At the HSE06+D3 level, ZrSe3 (P21/m) shows a cell volume of 179.4 Å³ and a number of formula units Z of 2.

According to r2SCAN+D3(BJ), Kr (P63/mmc) has a cell volume (2 atoms) of 92.67 Å³.